First-principles data

With r²SCAN, we obtain for TiHg3 (space group Cmcm) a magnetic moment of 0.00 μB per formula unit.
Calculations on TlAgO2 (space group #139) with r²SCAN yield a magnetic moment of 0.00 μB per formula unit.
Calculations on Cr2GeSe4 (space group C2/m) with r2SCAN+rVV10 yield a magnetic moment of 6.00 μB per formula unit.
Calculations on Ba4PtGa4 (space group P42/nmc) with r²SCAN yield a magnetic moment of 0.00 μB per formula unit.
With LDA, we obtain for HfFe2 (space group #227) a magnetic moment of 2.53 μB per formula unit.
With r2SCAN+rVV10, we obtain for perovskite BaZrS3 (space group Pnma) a magnetic moment of 0.00 μB per formula unit.
With r2SCAN+U, we obtain for langasite-type Sr3Fe3NbSi2O14 (remark: the magnetic order is undecided) a magnetic moment of 5.00 μB per formula unit.
Calculations on α-anhydrous beryllium sulfate with r2SCANh yield a magnetic moment of 0.00 μB per formula unit.
Calculations on La2MnAgN (space group #123) with r²SCAN yield a magnetic moment of 0.00 μB per formula unit.
Calculations on ZrV2Se6 (space group P-31m) with rev-vdW-DF2 (remark: another spin order may be lower) yield a magnetic moment of 2.11 μB per formula unit.
With r²SCAN, we obtain for Y3O4Br (space group #63) a magnetic moment of 0.00 μB per formula unit.
With r²SCAN, we obtain for K3MoO4(OH) (space group #9) a magnetic moment of 0.00 μB per formula unit.
Calculations on BaV2O5(OH) (space group #6) with r2SCAN+U yield a magnetic moment of 1.0 μB per formula unit.
Calculations on MgBeTe2 (space group #160) with r2SCAN+rVV10 yield a magnetic moment of 0.00 μB per formula unit.
With PBEsol, we obtain for MnFeN2 (space group #115) a magnetic moment of 0.86 μB per formula unit.
Calculations on Fe5Ir (space group #65) with r²SCAN yield a magnetic moment of 14.63 μB per formula unit.
Calculations on Sr16AuZr7O32 (space group #2) with PBEsol (remark: the magnetic order is undecided) yield a magnetic moment of 1.00 μB per formula unit.
With r²SCAN, we obtain for TiTa3Hg (space group #129) a magnetic moment of 0.00 μB per formula unit.
Calculations on NaInF4 (space group Cmc21) with PBE yield a magnetic moment of 0.00 μB per formula unit.
With r2SCAN+U, we obtain for SrV4O9 (space group #85) (remark: the magnetic order is undecided) a magnetic moment of 0.00 μB per formula unit.
Calculations on LiCeSn2 (space group #63) with HSE06 (remark: other calculations of this phase find no net moment) yield a magnetic moment of 1.02 μB per formula unit.
Calculations on Cu2InAlSe2S2 (space group #1) with r²SCAN yield a magnetic moment of 0.00 μB per formula unit.
Calculations on MgZnNiPtS4 (space group P-1) with r2SCAN+rVV10 yield a magnetic moment of 0.00 μB per formula unit.
With r2SCAN+rVV10, we obtain for KBe2F5 (space group #157) a magnetic moment of 0.00 μB per formula unit.
With HSE12, we obtain for WNb2Cr2N5 (space group #44) (remark: another spin order may be lower) a magnetic moment of 4.7 μB per formula unit.
With r2SCAN+D4, we obtain for (Se5S3)(Br2)2 (space group #8) a magnetic moment of 0.00 μB per formula unit.
With PBEsol, we obtain for La2AlRuSe6 (space group #123) (remark: another spin order may be lower) a magnetic moment of 1.42 μB per formula unit.
With HSEsol, we obtain for La3GaSe6 (space group #36) a magnetic moment of 0.00 μB per formula unit.
With HSE06, we obtain for SiN (space group Cmc21) a magnetic moment of 0.00 μB per formula unit.
With r²SCAN, we obtain for GeSi7O16 (space group P3121) a magnetic moment of 0.00 μB per formula unit.
Calculations on lithium monosilicide (space group #141) with r²SCAN yield a magnetic moment of 0.00 μB per formula unit.
Calculations on LiTl2CoF6 (space group C2/c) with PBE+U yield a magnetic moment of 0.00 μB per formula unit.